Calculated properties

Within DFT-HSE06, AuScS2 (space group R-3m) is found to have a total magnetic moment of 0.00 μB per formula unit. Within DFT-r2SCAN, TlCoRhSe3 (space group P21/m) is found to have a total magnetic moment of 0.00 μB per formula unit. La3Sb2As (space group P-3m1) was studied in DFT-r2SCAN, where its total magnetic moment equals 0.00 μB per formula unit. Within r²SCAN+U, K2Mn3F12 (space group C2/m) (remark: the magnetic order is undecided) is found to have a total magnetic moment of 11.00 μB per formula unit. Within DFT-r2SCAN, LuYCo4 (space group F-43m) is found to have a total magnetic moment of 4.11 μB per formula unit. Cu2ZnSiSeS3 (space group Pc) was studied in DFT-r2SCAN, where its total magnetic moment equals 0.00 μB per formula unit. Within DFT-r2SCAN, La3S2F2 (space group R-3m) is found to have a total magnetic moment of 0.00 μB per formula unit.